{"compound": "amorphous Zr71Au19Cu10", "method": "DFT (r2SCAN)", "remark": "a learned potential made the glass", "S_vib at T = 300 K [k_B per atom]": 4.88, "zero-point energy [meV per atom]": 23.5}